formula; symmetry; system; functional; formation energy of a pair of neighbouring anti-site defects [eV]
EuRh2P2; I4/mmm; Eu and Rh on each other's sites, charge: 0; r²SCAN; 4.66
In2BiS4; P4/nnc; pair of Bi_In and In_Bi antisite defects, charge: 0; r²SCAN+rVV10; 0.93